[r2SCAN+rVV10] monoclinic mercury bismuth antimonide (Hg3Bi4Sb2) [C2/m]: unit cell volume = 1105 Å³, number of formula units Z = 4, volume per atom = 30.69 Å³
[r2SCAN] beta-AuTi3: unit cell volume (Z = 2) = 131.4 Å³